* Cs₂K₅SbTe₂ (No. 139): HSE06+D3 formation energy -0.9 eV per atom
* Tm(OH)₂Cl (No. 11): r2SCAN+rVV10 shear modulus μ 36.6 GPa, modulus of elasticity in tension 92.5 GPa, Poisson's ratio ν 0.26, ρ_calc 5.88 g/cm³, bulk modulus B 60.6 GPa, universal elastic anisotropy (A_U) 1.8
* Al₅As₄Sb (No. 119): r2SCAN+D3(BJ)-ATM (remark: doubtful) m_e* 0.35 m₀
* Y₂CrCoSi₂C (No. 8): r2SCAN with spin–orbit coupling spin contribution to the magnetization 0.12 T
* Ra₂ScPuO₆ (No. 225): r2SCAN+U maximum sphere-projected spin moment 2.77 Bohr magnetons
* Ru₂Si(001)/SrTiO₃(110) interface: r2SCAN+rVV10 shortest nearest-neighbor distance across the interface 1.67 Å, interfacial dipole 0.50 eV
* RbErP₂O₇ (No. 14): r2SCAN shifted to the HSE06 gap long-wavelength index of refraction 1.56, electronic dielectric constant 2.44, n at 589 nm 1.57, Δn (long-wavelength limit) 0.016, birefringence at 589 nm 0.017, Abbe's number 75
* CaAlSiH (No. 156), mobile holes (h⁺): r2SCAN with spin–orbit coupling (remark: The undoped crystal's own electrons and holes change the coefficient by 10 μV/K or more up to 10¹⁸ per cm³ at 600 K and up to 10¹⁹ at 900 K, and the second set's often at heavier doping and lower temperature too. Those values, of which some even have their sign reversed, hang on the gap, and on giving electrons and holes the same relaxation time. r2SCAN usually makes a gap too narrow. HSE06 gives these bands a gap of 0.89 eV) thermopower at room temperature for a doping level of 1e+18 cm⁻³ 383 μV/K, thermopower at room temperature for a doping level of 1e+19 cm⁻³ 196 μV/K, thermopower at room temperature for a doping level of 1e+20 cm⁻³ 68 μV/K, thermopower at room temperature for a doping level of 1e+21 cm⁻³ 35 μV/K